YBe₂ in Fd3̄m
functional: PBEsol, quasi-harmonic to first order, at constant pressure, with the electrons' part, if any
PBEsol specific heat at constant pressure at room temperature: 66.9 J/(mol K)

PaTaTc₂ in Fm3̄m
functional: PBEsol, quasi-harmonic to first order, at constant pressure
PBEsol specific heat at constant pressure at room temperature: 100.0 J/(mol K)

Ta₃C₂N in R3̄m
functional: PBEsol, quasi-harmonic to first order, at constant pressure, with the electrons' part, if any
PBEsol specific heat at constant pressure at room temperature: 112.2 J/(mol K)

NaTlSe₂ in I4/mcm
functional: PBEsol, quasi-harmonic to first order, at constant pressure, with the electrons' part, if any
PBEsol specific heat at constant pressure at room temperature: 102.8 J/(mol K)